DFT results

[HSE] Cu₅Ge (R32, No. 155), (0001)-plane biaxial strain: +1.6%: lowest optical phonon at the zone centre (negative if imaginary) = 99.36 cm⁻¹
[GGA-PBEsol] HfSc₂Te₄ (Cmmm, No. 65): lowest optical phonon at the zone centre (negative if imaginary) = 29.59 cm⁻¹
[SevenNet-0 (machine-learned potential)] KOsF₆ (potassium hexafluoroosmate(V)) (R-3, No. 148): lowest optical phonon at the zone centre (negative if imaginary) = 62.75 cm⁻¹
[SevenNet-0 (machine-learned potential)] SnZnCuBa (R3m, No. 160), lattice parameters set to BaCuZnAl values: lowest optical phonon at the zone centre (negative if imaginary) = 69.34 cm⁻¹
[r2SCAN+D3(BJ)] Zr₃S₂Se₄ (R3, No. 146), external pressure of 0.5 GPa: lowest optical phonon at the zone centre (negative if imaginary) = 66.79 cm⁻¹
[GGA-PBEsol] In3Ga3Sb2P4 (Cm), +1.6% biaxial strain in the (001) plane: lowest optical phonon at the zone centre (negative if imaginary) = 32.34 cm⁻¹
[SevenNet-0+D3(BJ) (machine-learned potential)] In2GaAsSb2 (P3m1), +1.5% biaxial strain in the (0001) plane, other dimensions held: lowest optical phonon at the zone centre (negative if imaginary) = 21.43 cm⁻¹
[SevenNet-0 (machine-learned potential)] Ir₂Ru₄NbTa (I4/mmm, No. 139), lattice parameters set to TaNbRu₄Ni₂ values: lowest optical phonon at the zone centre (negative if imaginary) = 70.72 cm⁻¹
[Stillinger-Weber (force field)] Zn₃Hg₄CdSe₈ (R3m, No. 160): lowest optical phonon at the zone centre (negative if imaginary) = 18.18 cm⁻¹
[GGA-PBEsol] Hf4CoSi (I422): lowest optical phonon at the zone centre (negative if imaginary) = 23.50 cm⁻¹, resistivity from phonons at 300 K (in the basal plane) = 255.4 μΩ cm, resistivity from phonons at 300 K (along c) = 50.59 μΩ cm, electron-phonon coupling constant λ = 0.788, electrons' mean free path at 300 K = 1.681 nm
[r²SCAN] ZrKCsF₆ (P312, No. 149), (10-10) in-plane biaxial strain of -4.5%, no out-of-plane cell relaxation: lowest optical phonon at the zone centre (negative if imaginary) = -49.16 cm⁻¹, mean electronic relative permittivity = 1.960, long-wavelength refractive index (mean over directions) = 1.400
[PET-OMat-S (machine-learned potential)] GaAlCoY (Cmc2₁, No. 36): lowest optical phonon at the zone centre (negative if imaginary) = 105.5 cm⁻¹
[GGA-PBEsol] Al₃Rh₂Mn (P4/mmm, No. 123), (110) in-plane biaxial strain of +3%, no out-of-plane cell relaxation: lowest optical phonon at the zone centre (negative if imaginary) = 103.0 cm⁻¹
[rVV10] InAl3Se4 (P63mc), at 3 GPa: lowest optical phonon at the zone centre (negative if imaginary) = 17.81 cm⁻¹
[HSE] GaPtNiCa₂ (Imm2, No. 44): lowest optical phonon at the zone centre (negative if imaginary) = 103.2 cm⁻¹
[GGA-PBEsol] NiAg8 (I4/mmm): lowest optical phonon at the zone centre (negative if imaginary) = 89.51 cm⁻¹
[r²SCAN] In₆N₅As (P31m, No. 157): lowest optical phonon at the zone centre (negative if imaginary) = 73.52 cm⁻¹
[PET-MAD-S 1.6 (machine-learned potential)] zinc-blende SiGe (F-43m), +2.4% biaxial strain in the (110) plane, other dimensions held: lowest optical phonon at the zone centre (negative if imaginary) = 386.6 cm⁻¹
[GGA-PBEsol] Zr₃B₂ (P4/mbm, No. 127): lowest optical phonon at the zone centre (negative if imaginary) = 100.6 cm⁻¹
[HISS+SOC] rock-salt HfC (Fm-3m), +3% biaxial strain in the (111) plane, other dimensions held: lowest optical phonon at the zone centre (negative if imaginary) = 340.7 cm⁻¹
[r²SCAN] Ga₃PSb₂ (I-4m2, No. 119), external pressure of 0.5 GPa: lowest optical phonon at the zone centre (negative if imaginary) = 49.88 cm⁻¹, mean lattice thermal conductivity at 300 K = 20.84 W/(m K), lattice thermal conductivity across the c axis at 300 K = 22.68 W/(m K), mean lattice thermal conductivity at 300 K with a single isotope of each element = 21.36 W/(m K)
[rev-vdW-DF2] Hf₂SSe₂Te (P3m1, No. 156): lowest optical phonon at the zone centre (negative if imaginary) = 32.72 cm⁻¹
[r²SCAN] GaCuK₂F₆ (C2/m, No. 12): lowest optical phonon at the zone centre (negative if imaginary) = -45.48 cm⁻¹, mean electronic relative permittivity = 2.006, long-wavelength refractive index (mean over directions) = 1.416
[SevenNet-0 (machine-learned potential)] Si₂SnGe (Cc, No. 9), +1% [001] uniaxial strain: lowest optical phonon at the zone centre (negative if imaginary) = 75.13 cm⁻¹
[GGA-PBEsol] BiAlScLiO₆ (R3, No. 146): lowest optical phonon at the zone centre (negative if imaginary) = 167.8 cm⁻¹, mean electronic relative permittivity = 5.275, long-wavelength refractive index (mean over directions) = 2.297
[Hartree-Fock] Zn₂Sb₂O₇ (C2/m, No. 12): lowest optical phonon at the zone centre (negative if imaginary) = 76.01 cm⁻¹
[r²SCAN] AlInBP₃ (P3m1, No. 156): lowest optical phonon at the zone centre (negative if imaginary) = 66.85 cm⁻¹
[PET-MAD-S 1.6 (machine-learned potential)] SrN₆ (Fddd, No. 70), external pressure of 5 GPa: lowest optical phonon at the zone centre (negative if imaginary) = -30.20 cm⁻¹
[r²SCAN] SrIn2SnO6 (R3): lowest optical phonon at the zone centre (negative if imaginary) = 116.5 cm⁻¹, mean electronic relative permittivity = 4.108, long-wavelength refractive index (mean over directions) = 2.027, birefringence (extraordinary less ordinary index) = -0.048
[GGA-PBEsol] Cu₂ScLaO₂Te₂ (P4mm, No. 99): lowest optical phonon at the zone centre (negative if imaginary) = 42.60 cm⁻¹
[MACE-MPA-0 (machine-learned potential)] Ba2SrRuSe6 (R-3): lowest optical phonon at the zone centre (negative if imaginary) = 47.32 cm⁻¹
[GGA-PBEsol] V₂BC (Amm2, No. 38), lattice parameters set to Ti₂BC values: lowest optical phonon at the zone centre (negative if imaginary) = 219.0 cm⁻¹